Simulation summary

## B20 CrGe (space group P213)
MACE-MPA-0 (machine-learned potential) results
cell volume V: 110.1 Å³
number of formula units Z: 4